When rock-salt ThN (space group Fm-3m) is calculated with linear response in PBEsol, the electron-phonon coupling strength is 0.46.